Simulation summary

At the r²SCAN level, CaLa₃GaSi₃ in No. 25 shows a C11 of 122 GPa, a C12 of 40.0 GPa, a C13 of 27.5 GPa, a C22 of 110 GPa, a C23 of 41.7 GPa and a C33 of 109 GPa.